ScZr3Sn (P-1) / r2SCAN / density of states at the Fermi level: 0.74 per eV per atom
InGaS3 (Cmc21), N dopant on a S site, 4a (0, 0.28, 0.24), allowed μi giving the lowest defect ΔHf / r2SCAN+rVV10 with HSE06 band edges / charge-state +2 formation energy (EF at the VB maximum): 1.72 eV / charge-state 0 formation energy (EF at the VB maximum): 2.63 eV / charge-state -1 formation energy (EF at the VB maximum): 3.44 eV
Mn3O4 (I41/a), neutral missing Mn atom (site 2 of 2), 28-atom supercell / r2SCAN / net magnetic moment of the simulation cell (spin only): 5 μ_B / highest spin magnetic moment among all atomic sites: 4.379 μ_B
WRuN (P2/m) / HSE06 / calculated bandgap: 0.0 eV
beta-glycine (C2H5O2N) / HSE06 / calculated minimum vertical gap between the valence and conduction bands: 7.12 eV / calculated SOC-corrected band gap: 7.00 eV
orthorhombic PdSe2, holes / r2SCAN + spin-orbit coupling (remark: The undoped crystal's own electrons and holes change the coefficient by 10 μV/K or more up to 10²⁰ per cm³ at 300 K, up to 10²⁰ at 600 K and up to 10²⁰ at 900 K, and the second set's often at heavier doping and lower temperature too. Those values, of which some even have their sign reversed, hang on the overlap, and on giving electrons and holes the same relaxation time. r2SCAN can close a real gap. HSE06 gives these bands a gap of 0.57 eV) / peak τ-scaled power factor σS²/τ at 300 K: 5.7 ×10¹⁰ W/(m K² s) / peak τ-scaled power factor σS²/τ at 600 K: 13 ×10¹⁰ W/(m K² s) / peak τ-scaled power factor σS²/τ at 900 K: 20 ×10¹⁰ W/(m K² s)
Ba2GeTe2S2 (P21/m), T/K = 600 / r2SCAN+rVV10 / a-axis lattice thermal conductivity: 0.56 W/m·K / b-axis lattice thermal conductivity: 0.74 W/m·K / c-axis phonon thermal conductivity kph: 0.61 W/m·K
AgTiO(AsO4) (C2/c), negative charge carriers (e⁻) / r2SCAN + spin-orbit coupling / thermoelectric power at 600 K and a carrier density of 1e+18 cm⁻³: -693 μV/K / thermoelectric power at 600 K and a carrier density of 1e+19 cm⁻³: -496 μV/K / thermoelectric power at 600 K and a carrier density of 1e+20 cm⁻³: -303 μV/K / thermoelectric power at 600 K and a carrier density of 1e+21 cm⁻³: -136 μV/K